Calculated properties

[DFT-r2SCAN] Ni₃Pd₃Sn₂ intermetallic (Pmmm): reflectance (450 nm) = 59 %, reflectance (550 nm) = 67 %, reflectance (633 nm) = 68 %, reflectance (650 nm) = 68 %
[DFT-HSE06] NaLiO2 (P63/mmc): calculated least direct gap = 3.71 eV, calculated band gap with spin-orbit coupling = 3.70 eV
[r2SCAN+rVV10] InTaF6 (Fm-3m), (100) surface: surface semilocal electron affinity = 3.21 eV, surface semilocal ionisation energy = 7.10 eV
[DFT-HSE06] GaIn₃AlN₅ (gallium indium aluminum nitride) (Imm2): calculated band gap = 1.36 eV
[r2SCAN+rVV10] C₁₀H₁₃ClN₃O₃P (P1̄): volume = 9.9 Å³/atom
[SCAN+rVV10] Rb₂AsF₅ (I4mm): formation energy = -2.71 eV/atom
[DFT-r2SCAN] LiCu3Ni2Ge2S8 (P2): formation energy = -0.53 eV/atom
[DFT-HSE06] zinc-blende InSb (F-43m), on the r2SCAN+rVV10 structure: calculated band gap = 0.35 eV [expt.: band gap = 0.18 eV (sphalerite, at Γ)]
[mBEEF] CaScSe₂ (calcium scandium selenide) (R3̄m): density of states within about 0.2 eV of the Fermi level = 0.491 states/eV per atom, mean Fermi velocity = 4.549 10⁵ m/s
[DFT-r2SCAN] Mg₇Sc₅Ti₆S₂₄ (magnesium scandium titanium sulfide) (P3̄m1): shear modulus = 29 GPa, Young's modulus = 78 GPa
[r2SCAN+U] WMoO6 (Pnma): volume = 14.1 Å³/atom
[DFT-r2SCAN] Pd₅AuSn₄ intermetallic (Immm): states at the Fermi level per eV per atom of its element (Pd 4d) = 0.21, states at the Fermi level per eV per atom of its element (Au 5d) = 0.092, states at the Fermi level per eV per atom of its element (Sn 5s) = 0.11, states at the Fermi level per eV per atom of its element (Sn 5p) = 0.40
[DFT-r2SCAN] LaTi2Ir2 (I4/mmm), (001) surface, ending in half a plane of La over Ir: tensile surface stress averaged over directions = 1.0 N/m
[r2SCAN+U] Tm2Mn2O7 (Fd-3m), at 300 K: frequency below which heat is carried (50%) = 64 cm-1, frequency below which heat is carried (90%) = 289 cm-1
[DFT-r2SCAN] La₂Pd₂GeP (P6̄m2): interband ε2 (3 eV) = 9.6, interband ε2 (5 eV) = 8.1
[DFT-r2SCAN] EuRhIn₂ intermetallic (Cmcm): electrons per atom (filled shells, Eu 5d) = 1.7, band centre from the Fermi level (filled shells, Eu 5d) = -2.88 eV, electrons per atom (filled shells, Eu 4f) = 6.8, band centre from the Fermi level (filled shells, Eu 4f) = -0.37 eV, electrons per atom (filled shells, Rh 4d) = 8.5, band centre from the Fermi level (filled shells, Rh 4d) = -2.11 eV
[DFT-r2SCAN] Co₇Pt₆ intermetallic (R3̄m): mean Bader charge (Co) = 0.38 e, mean Bader charge (Pt) = -0.44 e
[DFT-HSE06] Bi₂O₂Te (I4/mmm): volume = 20.1 Å³/atom
[DFT-r2SCAN] Hf₂Fe₃Co intermetallic (R3̄m): bulk modulus = 162 GPa
[r2SCAN+rVV10] CsGdSiS₄ (P2₁2₁2₁), temperature: 300 K: frequency below which heat is carried in 100 nm grains (50%) = 43 cm-1, frequency below which heat is carried in 100 nm grains (90%) = 148 cm-1
[DFT-r2SCAN] Cs2NpF6 (P-3m1): volume = 20.8 Å³/atom
[DFT-r2SCAN] Er₂CuGe₄O₁₂ (P1̄) (remark: without LO-TO splitting): highest zone-center phonon = 891 cm-1
[r2SCAN+U] BiCoF₆ (bismuth cobalt fluoride) (P1̄): quadrupole coupling size (Co) = 244 MHz, highest NQR line (Co) = 52.3 MHz
[PET-OMat-S (machine-learned potential)] AuPTe (Cm), -2.4% uniaxial strain parallel to [010] (remark: doubtful: it relaxed to a cell whose proportions differ from the given one's by over 8%): energy relative to the unstrained cell = 3.857 meV/atom, uniaxial stress, positive in tension = -2.122 GPa